{"formula": "Na6MnF12", "sg": "P-1, No. 2", "xc": "r²SCAN+U", "conduction-band effective mass [m_e]": 44.00}